Computed values

SrThF₆ (R-3, No. 148) by SG4 -> conventional cell volume (hexagonal axes, Z = 3) 602.4 Å³
A15 Mo₃Ga by DFT (PBEsol) -> conventional cell volume (Z = 2) 118.5 Å³
Al₄BP₅ (I-4m2, No. 119) by MACE-MPA-0 (machine-learned potential) -> conventional cell volume (Z = 2) 377.7 Å³
Ag₂FBr (Amm2, No. 38) by SevenNet-0 (machine-learned potential) (remark: doubtful: it relaxed to a cell whose proportions differ from the given one's by over 8%) -> conventional cell volume (8 atoms) 163.8 Å³
Hf₂VC₃ (P-3m1, No. 164) by PET-OMat-S (machine-learned potential) -> conventional cell volume 67.82 Å³, number of formula units Z 1
PrMn₂SiC (Cmcm, No. 63) by DFT (PBE) -> conventional cell volume 294.6 Å³, number of formula units Z 4
ordered TaTiGe₀.₅Si₀.₅ (P4mm, No. 99) by HSEsol -> conventional cell volume (6 atoms) 92.57 Å³
zirconium silicate (F-43m, No. 216) by DFT (PBE) -> conventional cell volume 572.4 Å³, number of atoms in the cell 24
ScAlTiO5 (Pnma) by r2SCAN meta-GGA -> conventional cell volume (32 atoms) 361.3 Å³
Y2VPO8 (I-4m2) by DFT (PBEsol) -> conventional cell volume (Z = 2) 300.9 Å³
2H-AuAlO₂ (P6₃/mmc, No. 194) by MACE-MPA-0 (machine-learned potential) -> conventional cell volume 92.28 Å³, number of atoms in the cell 8
AlSiTe (R-3m) by r²SCAN+rVV10 -> conventional cell volume (hexagonal axes) 488.2 Å³, number of formula units Z 6, volume per atom 27.12 Å³
Sm₃InO (Pm-3m, No. 221) by r2SCAN meta-GGA -> conventional cell volume (5 atoms) 125.8 Å³
Sm₃MnFe₂O₉ (P1, No. 1) by r2SCAN meta-GGA -> conventional cell volume (Z = 2) 345.9 Å³
GaAlBAs₃ (P3m1, No. 156) by WC -> conventional cell volume (6 atoms) 119.0 Å³, volume per atom 19.83 Å³
CdTiBi₂ (R-3m, No. 166) by PET-OMat-S (machine-learned potential) -> conventional cell volume (hexagonal axes) 318.1 Å³, number of atoms in the cell 12
BiMgMnO₆ (P-1, No. 2) by r2SCAN meta-GGA -> conventional cell volume 404.3 Å³, number of atoms in the cell 36, volume per atom 11.23 Å³
KBaHgBi (F-43m, No. 216) by PET-MAD-S 1.6 (machine-learned potential) -> conventional cell volume (16 atoms) 602.8 Å³
SrPd2Sb (Pnma) by r2SCAN meta-GGA -> conventional cell volume (Z = 4) 360.8 Å³, volume per atom 22.55 Å³
W3Ni (Pm-3m) by DFT (PBEsol) -> conventional cell volume (Z = 1) 57.52 Å³, volume per atom 14.38 Å³
HfZr₂N₃ (P-3m1, No. 164) by SevenNet-l3i5 (machine-learned potential) -> conventional cell volume (Z = 1) 72.55 Å³, volume per atom 12.09 Å³
half-Heusler HoPtSb by r2SCAN meta-GGA -> conventional cell volume 286.8 Å³, number of formula units Z 4, volume per atom 23.90 Å³
BC₂N (Amm2, No. 38) by r²SCAN+rVV10 -> conventional cell volume (8 atoms) 70.40 Å³
zinc-blende Si₀.₅Ge₀.₅ by GFN1-xTB (tight binding) -> conventional cell volume (8 atoms) 185.1 Å³
CsLiPb₂Cl₆ (P4/mmm, No. 123) by DFT-LDA -> conventional cell volume 332.9 Å³, number of formula units Z 1
silica (I4/m, No. 87) by DFT (PBEsol) -> conventional cell volume (Z = 8) 227.6 Å³
CsSnClI₂ (Pmmm, No. 47) by DFT (PBEsol) -> conventional cell volume (5 atoms) 203.2 Å³
germanium dioxide (P6₄22, No. 181) by DFT (PBEsol) -> conventional cell volume (9 atoms) 147.8 Å³
MgMn₈O₁₃ (R-3, No. 148) by PBE+U -> conventional cell volume (hexagonal axes) 746.5 Å³, number of formula units Z 3
Si₃H₁₂GaN (R3m, No. 160) by r²SCAN+D3(BJ) -> conventional cell volume (hexagonal axes) 603.8 Å³, number of atoms in the cell 51
LiSn₂SeS₃ (R-3m, No. 166) by r2SCAN meta-GGA -> conventional cell volume (hexagonal axes) 982.0 Å³, number of formula units Z 6, volume per atom 23.38 Å³
D022 vanadium trialuminide by vdW-DF-cx -> conventional cell volume (Z = 2) 116.3 Å³, volume per atom 14.54 Å³